According to r2SCAN+D4, lithium selenide [P63mc] has a unit-cell volume of 103.2 Å³ and a number of formula units Z of 2.
At the HSE06 hybrid DFT level, scandium(III) selenide [Pnma] shows a unit cell volume (Z = 4) of 428.7 Å³.
At the SevenNet-l3i5 (machine-learned potential) level, Ir5Ni4 [I4/mmm] shows a unit cell volume of 235.7 Å³ and a number of atoms in the cell of 18.
According to r2SCAN+U, 6H-Ba3Cr2MoO9 has a unit cell volume (Z = 2) of 393.9 Å³.
According to r2SCAN meta-GGA, Pd7Li [Fm-3m] has a unit cell volume of 466.3 Å³ and a number of formula units Z of 4.
According to GGA-PBEsol, Ti2W2Ru6CoNi5 [I-42m] has a volume of the conventional unit cell of 403.8 Å³, a number of formula units Z of 2 and a volume per atom of 12.62 Å³.
According to r2SCAN meta-GGA, BaPt3P2 [C2/m] has a unit cell volume (Z = 2) of 243.2 Å³.
According to WC, Ru2Ni [I4/mmm] has a unit cell volume (6 atoms) of 75.66 Å³.
At the BLYP level, NaSn2As2 [R-3m] shows a volume of the conventional unit cell (hexagonal axes) of 440.4 Å³ and a number of formula units Z of 3.
According to rVV10, Sb4TeSe3Br4 [P3m1] has a unit cell volume of 377.7 Å³ and a number of formula units Z of 1.
At the PBE0 level, Cs2Rb3KTa2O8 [R3] shows a volume of the unit cell (hexagonal axes) of 3512 Å³ and a number of atoms in the cell of 144.
At the HSE06 hybrid DFT level, CaBePH [P4/nmm] shows a cell volume (Z = 2) of 112.2 Å³.
According to GGA-PBE, zirconium monosilicide [Cmmm] has a unit cell volume (4 atoms) of 72.72 Å³.
At the GGA-PBEsol level, pyrite lithium superoxide shows a unit cell volume (Z = 4) of 109.4 Å³ and a volume per atom of 9.118 Å³.
At the TPSS level, Ca2ZnN2 [I4/mmm] shows a cell volume of 161.9 Å³ and a number of atoms in the cell of 10.
At the r2SCAN meta-GGA level, GePb2Te3 [P-3m1] shows a volume of the unit cell of 190.8 Å³, a number of formula units Z of 1 and a volume per atom of 31.81 Å³.
At the GGA-PBEsol level, ordered HgS0.4Se0.6 [I-4m2] shows a cell volume V of 548.1 Å³ and a number of atoms in the cell of 20.
According to GGA-PBE, RuPtGeSi [P21] has a volume of the unit cell of 115.2 Å³ and a number of formula units Z of 2.
At the HISS+SOC level, Rb2Cu2HfS4 [C222] shows a unit cell volume of 444.5 Å³ and a number of atoms in the cell of 18.
According to r2SCAN0, Ga4C3 [R-3m] has a unit cell volume (hexagonal axes) of 254.6 Å³ and a number of atoms in the cell of 21.
At the SOGGA level, YCu5 [F-43m] shows a unit cell volume (Z = 4) of 330.4 Å³.
According to GGA-PBEsol, Nb2AsP [Pc] has a volume of the unit cell of 130.8 Å³ and a number of atoms in the cell of 8.
At the GGA-PBEsol level, Ca4LiSn2 [R-3m] shows a cell volume (hexagonal axes) of 626.3 Å³, a number of formula units Z of 3 and a volume per atom of 29.82 Å³.
At the PET-OMat-S (machine-learned potential) level, LuAgPb [P63mc] shows a volume of the conventional unit cell (Z = 2) of 146.4 Å³.